First-principles data

Calculations on Ni$_3$Co$_2$Cu (P-3m1) with GGA-PBEsol yield a net magnetic moment of 4.93 μB/formula unit.

Calculations on K$_2$MgFeF$_6$ (Cmmm) with r²SCAN (remark: another spin order may be lower) yield a total spin moment per formula unit of 4.0 μB.